First-principles data

We ran r2SCAN+U+rVV10 on FeCl3F4 (P-1) and found that its mean Fe Bader volume is 7.3 Å^3, its mean Cl Bader volume is 23.4 Å^3 and its mean F Bader volume is 14.8 Å^3.

We ran r2SCAN+rVV10 on Fm-3m KI(100) on R32 Ga7Te10(01-12) and found that its work of interfacial separation is 0.208 J/m^2, its smallest cross-interface atomic separation is 2.79 Å and its interface dipole Δ is -0.840 eV.

When KZnScF6 (Imma) is calculated with r²SCAN, the electron density-of-states effective mass is 0.62 m_0, the effective density of states for electrons at room temperature is 1.2e+19 cm⁻³, the energy separation between the two lowest conduction bands is 0.38 eV, the m_h* is 3.7 m_0, the hole density-of-states effective mass is 8.2 m_0 and the 300 K effective density of valence-band states N_V is 5.9e+20 cm⁻³.

We ran r²SCAN on α-europium(II) metaborate and found that its onset of opposite-spin states below the top of the valence band is 5.23 eV and its energy of the other spin channel's band edge above the conduction band minimum is 0.21 eV.

When AcBeGeH (P3m1) is calculated with r2SCAN shifted to the HSE06 gap, the calculated absorption onset relative to the band gap is 0.63 eV, the absorption threshold for vertical transitions at α = 10 μm⁻¹ is 1.65 eV, the α at 589 nm (direct transitions only) is 46 per μm and the maximum theoretical PV efficiency for a 0.5-micrometer-thick absorber (direct absorption only) is 15.5 %.

When YFe2GeSi (I4mm) is calculated with r²SCAN, the plasma energy ħω_p is 3.89 eV, the √⟨v_F²⟩ is 5.91 ×10⁵ m/s, the ρλ is 21.7 ×10⁻¹⁶ Ω m², the minimum unscreened plasma frequency is 3.52 eV, the largest principal plasma frequency is 4.53 eV and the electrical resistivity times electron mean free path (ρ·λ) for transport along the best axis is 19.0 ×10⁻¹⁶ Ω m².

We ran r²SCAN on Mg2Sn3O8 (P63mc) and found that its maximum phonon wavenumber is 683 cm^-1, its highest LO phonon frequency at Γ is 683 cm^-1, its ⟨ω_ph⟩ is 379 cm^-1, its Debye temperature from the first moment of the phonon density of states is 728 K, its max. phononic bandgap width is 17 cm^-1 and its phonon zero-point energy E_ZP is 70.5 meV/atom.

When Dy3InC (Pm-3m) is calculated with r²SCAN, the Dy 5d contribution to N(E_F) in states per eV per Dy atom is 0.10, the In 5s contribution to N(E_F) in states per eV per In atom is 0.001, the In 5p contribution to N(E_F) in states per eV per In atom is 0.046 and the C 2p contribution to N(E_F) in states per eV per C atom is 0.017.